DFT results

crystal & symmetry & functional & field gradient Vzz (Zn) [×10²¹ V/m²] & field gradient's asymmetry (Zn) & quadrupole coupling size (Zn) [MHz] & highest NQR line (Zn) [MHz] \\
\hline
Ca3Zn2Bi4 & C2/m, #12 & r2SCAN+rVV10 & 2.14 & 0.11 & 6.33 & 1.89 \\